With r²SCAN, we obtain for InCo₂MnN [No. 123] a total magnetic moment per formula unit of 5.28 μB.
Calculations on Sc₅C₂O₃ [No. 12] with r²SCAN yield a total magnetic moment per formula unit of 0.00 μB.